Simulation summary

Mg$_{3}$Sn$_{2}$O$_{7}$ (#36); DFT (r2SCAN); mean electronic permittivity 3.60
As2Se3 (P-3m1); r2SCAN+rVV10 and r2SCAN; mean electronic permittivity 24.82; vs observed: As2Se3 (phase not stated): electronic permittivity = 10.5 (along a, 300 K)
SrCu2F8 (I422); DFT (r2SCAN); mean electronic permittivity 2.46
Sr3V2O8 (R-3m); DFT (r2SCAN); mean electronic permittivity 3.59